Q: What does Meep, on r2SCAN give for palladium(II) selenide (PdSe) (P4₂/m, tetragonal)?
A: The wire-grid extinction ratio at 248 nm is 25.1 dB and the wire-grid transmittance at 248 nm is 44 %.

Task: estimate the Meep, on r2SCAN with the gap of HSE06 result for Sr₃CdIrO₆ (R3̄c, rhombohedral).
Answer: wire-grid extinction ratio at 248 nm 7.7 dB and wire-grid transmittance at 248 nm 73 %